Calculated properties

Ca2VO4Cl (Pbcm, #57), chlorine antisite on the oxygen site (Cl_O), site 8e at 0.46 0.23 0.62 by r2SCAN with HSE06 band edges (remark: further charges may be stable) => zero phonon line (hole capture at charge 0) 3.04 eV, relaxation energy (hole capture at charge 0) 1.15 eV, mean phonon energy (hole capture at charge 0) 64 meV, lower bound on the Huang Rhys factor (hole capture at charge 0) 18.0, emission peak if radiative (hole capture at charge 0) 1.89 eV
zirconium diphosphate (Pnnm, #58), lithium interstitial (Li_i) by r2SCAN with HSE06 band edges (remark: further charges may be stable; The perfect crystal gains by a distortion that a defect or a carrier set off in another calculation, so it is probably unstable at 0 K, and these numbers are for the undistorted form) => zero phonon line (hole capture at charge 0) 4.63 eV, relaxation energy (hole capture at charge 0) 1.13 eV, mean phonon energy (hole capture at charge 0) 104 meV, lower bound on the Huang Rhys factor (hole capture at charge 0) 10.9, classical barrier to nonradiative capture (hole capture at charge 0) 2.69 eV, emission peak if radiative (hole capture at charge 0) 3.49 eV
Sr2CoTaO6 (Fm-3m), Ni on Ta's site by r2SCAN with HSE06 band edges (remark: further charges may be stable) => zero phonon line (electron capture at charge -1) 2.10 eV, relaxation energy (electron capture at charge -1) 0.29 eV, emission peak if radiative (electron capture at charge -1) 1.81 eV, emission width at 300 K (electron capture at charge -1) 0.29 eV
In(SeO3)(OH) (P-1, #2), zinc atom occupying an indium lattice site (Zn_In), site 2i at 0.31 0.69 0.49 by r2SCAN with HSE06 band edges (remark: further charges may be stable) => zero phonon line (electron capture at charge 0) 3.54 eV, relaxation energy (electron capture at charge 0) 1.27 eV, mean phonon energy (electron capture at charge 0) 90 meV, classical barrier to nonradiative capture (electron capture at charge 0) 1.01 eV, emission peak if radiative (electron capture at charge 0) 2.26 eV, emission width at 300 K (electron capture at charge 0) 0.82 eV
SrSnV2O8 (C2/c, #15), vanadium antisite on the tin site by r2SCAN with HSE06 band edges => zero phonon line (electron capture at charge +1) 2.54 eV, relaxation energy (electron capture at charge +1) 0.67 eV, mean phonon energy (electron capture at charge +1) 95 meV, lower bound on the Huang Rhys factor (electron capture at charge +1) 7.1, classical barrier to nonradiative capture (electron capture at charge +1) 1.30 eV, emission peak if radiative (electron capture at charge +1) 1.87 eV
Rb2PbO3 (Pnma, #62), aluminum atom occupying a lead lattice site (Al_Pb) by r2SCAN with HSE06 band edges => zero phonon line (hole capture at charge -1) 1.93 eV, relaxation energy (hole capture at charge -1) 0.84 eV, mean phonon energy (hole capture at charge -1) 29 meV, lower bound on the Huang Rhys factor (hole capture at charge -1) 28.7, classical barrier to nonradiative capture (hole capture at charge -1) 0.35 eV, emission peak if radiative (hole capture at charge -1) 1.09 eV
Sc2S3 (Fddd), Mn on Sc's site, site 16g at 0.12 0.12 0.04 by r2SCAN with HSE06 band edges => zero phonon line (hole capture at charge -1) 1.18 eV, relaxation energy (hole capture at charge -1) 0.50 eV, mean phonon energy (hole capture at charge -1) 32 meV, lower bound on the Huang Rhys factor (hole capture at charge -1) 15.5, classical barrier to nonradiative capture (hole capture at charge -1) 0.24 eV, emission peak if radiative (hole capture at charge -1) 0.69 eV
TiGeO4 (P2_1/c, #14), niobium atom occupying a titanium lattice site (Nb_Ti) by r2SCAN with HSE06 band edges (remark: further charges may be stable) => zero phonon line (hole capture at charge 0) 2.76 eV, relaxation energy (hole capture at charge 0) 0.66 eV, mean phonon energy (hole capture at charge 0) 86 meV, emission peak if radiative (hole capture at charge 0) 2.10 eV, emission width at 300 K (hole capture at charge 0) 0.58 eV
Al2SbAs (P-4m2), Sb on Al's site by HSE06 => zero phonon line (electron capture at charge +2) 0.77 eV, relaxation energy (electron capture at charge +2) 0.24 eV, mean phonon energy (electron capture at charge +2) 25 meV, lower bound on the Huang Rhys factor (electron capture at charge +2) 9.7, classical barrier to nonradiative capture (electron capture at charge +2) 0.30 eV, emission peak if radiative (electron capture at charge +2) 0.53 eV
8H-silicon carbide (P6_3mc, #186), aluminum atom occupying a carbon lattice site (Al_C), site 2b at 1/3 2/3 0.22 by HSE06 (remark: further charges may be stable) => zero phonon line (hole capture at charge -1) 1.87 eV, mean phonon energy (hole capture at charge -1) 92 meV
Ba4TiSb4 (P42/nmc), Te on Sb's site by r2SCAN+rVV10 with HSE06 band edges (remark: further charges may be stable) => zero phonon line (hole capture at charge 0) 0.82 eV, relaxation energy (hole capture at charge 0) 0.25 eV, mean phonon energy (hole capture at charge 0) 17 meV, emission peak if radiative (hole capture at charge 0) 0.57 eV
Lu3ScO6 (R-3), Zr on Lu's site by r2SCAN with HSE06 band edges => zero phonon line (hole capture at charge 0) 5.02 eV, relaxation energy (hole capture at charge 0) 0.95 eV, mean phonon energy (hole capture at charge 0) 68 meV, lower bound on the Huang Rhys factor (hole capture at charge 0) 14.0, classical barrier to nonradiative capture (hole capture at charge 0) 4.38 eV, emission peak if radiative (hole capture at charge 0) 4.07 eV
ferroelectric LiTaO3 (R3c), Li vacancy by r2SCAN with HSE06 band edges (remark: further charges may be stable) => zero phonon line (electron capture at charge 0) 4.43 eV, relaxation energy (electron capture at charge 0) 1.43 eV, mean phonon energy (electron capture at charge 0) 53 meV, lower bound on the Huang Rhys factor (electron capture at charge 0) 27.1, classical barrier to nonradiative capture (electron capture at charge 0) 1.56 eV, emission peak if radiative (electron capture at charge 0) 3.00 eV
Ba3Bi2(PO4)4 (C2/c, #15), bismuth antisite on the barium site (Bi_Ba), site 4e at 0 0.05 0.25 by r2SCAN with HSE06 band edges => zero phonon line (hole capture at charge 0) 3.83 eV, relaxation energy (hole capture at charge 0) 1.54 eV, mean phonon energy (hole capture at charge 0) 46 meV, classical barrier to nonradiative capture (hole capture at charge 0) 0.85 eV, emission peak if radiative (hole capture at charge 0) 2.29 eV, emission width at 300 K (hole capture at charge 0) 0.74 eV
Ca2TiSnSi2O10 (P-1, #2), aluminum atom occupying a tin lattice site (Al_Sn) by r2SCAN with HSE06 band edges => zero phonon line (electron capture at charge 0) 3.65 eV, relaxation energy (electron capture at charge 0) 1.53 eV, mean phonon energy (electron capture at charge 0) 71 meV, lower bound on the Huang Rhys factor (electron capture at charge 0) 21.5, classical barrier to nonradiative capture (electron capture at charge 0) 0.73 eV, emission peak if radiative (electron capture at charge 0) 2.11 eV
InPS4 (I-4, #82), native sulfur interstitial (S_i) by r2SCAN with HSE06 band edges => zero phonon line (hole capture at charge -2) 2.60 eV, relaxation energy (hole capture at charge -2) 0.94 eV, emission peak if radiative (hole capture at charge -2) 1.66 eV, emission width at 300 K (hole capture at charge -2) 0.53 eV